[a learned potential, Reuss's bound at 300 K, on a structure that the potential relaxed and DFT didn't] Ti4Ge3Si (space group P21/m): KR (300 K, MLIP) = 130.3 GPa